Computed values

Al7P4SbAs2 (#1)
functional: r2SCAN+SOC
conventional cell volume (Z = 1): 312.1 Å³
volume per atom: 22.29 Å³

RuRhCuSn (#216)
functional: DFT-PBEsol
conventional cell volume: 230.4 Å³
number of formula units Z: 4
volume per atom: 14.40 Å³

AuAl (#11)
functional: DFT-PBEsol
conventional cell volume: 134.9 Å³
number of formula units Z: 4

NaBiTe2 (#123)
functional: DFT-PBE
conventional cell volume: 129.1 Å³
number of formula units Z: 1

CsAsO2 (Pbcm)
functional: r2SCAN+rVV10
conventional cell volume: 343.2 Å³
number of atoms in the cell: 16
volume per atom: 21.45 Å³

Fe7Co4Mn3 (#123)
functional: DFT-PBE
conventional cell volume: 159.8 Å³
number of atoms in the cell: 14

SbNO (#24)
functional: BEEF-vdW
conventional cell volume (12 atoms): 247.0 Å³

Be8SiC5 (I-4m2)
functional: DFT-r2SCAN
conventional cell volume: 202.4 Å³
number of formula units Z: 2

Y2InGa3N6 (#157)
functional: DFT-PBEsol
conventional cell volume: 169.8 Å³
number of atoms in the cell: 12

Pb2HfZrO6 (#107)
functional: PET-OMat-S (machine-learned potential)
conventional cell volume: 294.6 Å³
number of formula units Z: 2

TlCuSe4 (#33)
functional: r2SCAN+rVV10
conventional cell volume: 609.4 Å³
number of formula units Z: 4

BaMgHfTiO6 (#216)
functional: DFT-PBE
conventional cell volume: 530.7 Å³
number of formula units Z: 4

Ba(IO3)2·H2O (C2/c)
functional: r2SCAN0
conventional cell volume: 710.4 Å³
number of formula units Z: 4

BaNiZnBr6 (P312)
functional: WC
conventional cell volume: 269.0 Å³
number of formula units Z: 1

Bi2Sb2Se3Te3 (Cm)
functional: PET-MAD-S 1.6+D3(BJ) (machine-learned potential)
conventional cell volume: 615.5 Å³
number of formula units Z: 2
volume per atom: 30.77 Å³

PbCdSe2 (#166)
functional: DFT-PBEsol
conventional cell volume (hexagonal axes): 303.0 Å³
number of formula units Z: 3